r²SCAN predicts that CePt2Sn [No. 194] has a sizes of spin moments (with spin-orbit coupling, Ce) of 0.69 μB.

r²SCAN+rVV10 gives Cs4IrO4 [No. 87] a sizes of spin moments (with spin-orbit coupling, Ir) of 1.11 μB and a sizes of spin moments (with spin-orbit coupling, O) of 0.27 μB.

r²SCAN gives Zr4FeIr [No. 97] a sizes of spin moments (with spin-orbit coupling, Fe) of 1.68 μB.

r²SCAN gives TaNiGe [P4/nmm] a sizes of spin moments (with spin-orbit coupling, Ni) of 0.40 μB.

r²SCAN+U predicts that Ni3Cr2Sb(PO4)6 [No. 146] has a sizes of spin moments (with spin-orbit coupling, Cr) of 2.50 μB and a net spin moment (with spin-orbit coupling) of 11.00 μB per formula unit.

r²SCAN+U predicts that Ba2CuUO6 [No. 139] has a sizes of spin moments (with spin-orbit coupling, Cu) of 0.69 μB.

r²SCAN predicts that TiCoIrSn [F-43m] has a sizes of spin moments (with spin-orbit coupling, Co) of 1.71 μB, a sizes of spin moments (with spin-orbit coupling, Ir) of 0.21 μB and a net spin moment (with spin-orbit coupling) of 1.99 μB per formula unit.

r²SCAN gives MnPt9Sb2 [No. 123] a sizes of spin moments (with spin-orbit coupling, Mn) of 4.22 μB and a net spin moment (with spin-orbit coupling) of 5.14 μB per formula unit.

r²SCAN gives Fe2SnP [No. 59] a sizes of spin moments (with spin-orbit coupling, Fe) of 2.06 μB.

r²SCAN predicts that Ti2Ta8Ru [C2/m] has a sizes of spin moments (with spin-orbit coupling, Ti) of 0.23 μB.

r²SCAN predicts that ZrCrPt6 [P4/mmm] has a sizes of spin moments (with spin-orbit coupling, Cr) of 3.36 μB.

r²SCAN+rVV10 gives K3CeU2S6 [No. 12] a sizes of spin moments (with spin-orbit coupling, Ce) of 1.08 μB, a sizes of spin moments (with spin-orbit coupling, U) of 2.40 μB and a net spin moment (with spin-orbit coupling) of 6.76 μB per formula unit.

r²SCAN gives PuOSe [No. 129] a sizes of spin moments (with spin-orbit coupling, Pu) of 3.58 μB.

r²SCAN predicts that Hf2MnFe3 [No. 194] has a sizes of spin moments (with spin-orbit coupling, Hf) of 0.64 μB, a sizes of spin moments (with spin-orbit coupling, Mn) of 2.75 μB, a sizes of spin moments (with spin-orbit coupling, Fe) of 2.37 μB and a net spin moment (with spin-orbit coupling) of 7.21 μB per formula unit.

r²SCAN+rVV10 gives K2YPaS4 [No. 10] a sizes of spin moments (with spin-orbit coupling, Pa) of 1.11 μB.

r²SCAN gives TiTa14Cr [No. 65] a sizes of spin moments (with spin-orbit coupling, Ti) of 0.81 μB, a sizes of spin moments (with spin-orbit coupling, Cr) of 2.44 μB and a net spin moment (with spin-orbit coupling) of 0.21 μB per formula unit.

r²SCAN+rVV10 gives Tl3RuBr6 [P21/c] a sizes of spin moments (with spin-orbit coupling, Ru) of 0.73 μB and a net spin moment (with spin-orbit coupling) of 0.99 μB per formula unit.

r²SCAN predicts that MnAu8Ga2 [No. 12] has a sizes of spin moments (with spin-orbit coupling, Mn) of 4.31 μB.

r²SCAN+U predicts that Sr2NiPoO6 [C2/m] has a sizes of spin moments (with spin-orbit coupling, Ni) of 1.65 μB.

r²SCAN predicts that HfMn3Pt12 [No. 123] has a sizes of spin moments (with spin-orbit coupling, Mn) of 4.08 μB and a net spin moment (with spin-orbit coupling) of 13.67 μB per formula unit.

r²SCAN+U gives Mn2PaF11 [No. 15] a sizes of spin moments (with spin-orbit coupling, Mn) of 3.15 μB.

r²SCAN predicts that Hf8FeZn2 [C2/m] has a sizes of spin moments (with spin-orbit coupling, Fe) of 1.62 μB and a net spin moment (with spin-orbit coupling) of 0.67 μB per formula unit.

r²SCAN gives Sr2GaOsO6 [No. 225] a sizes of spin moments (with spin-orbit coupling, Os) of 1.26 μB.

r²SCAN gives ScPuO3 [Pnma] a sizes of spin moments (with spin-orbit coupling, Pu) of 4.19 μB and a net spin moment (with spin-orbit coupling) of 4.85 μB per formula unit.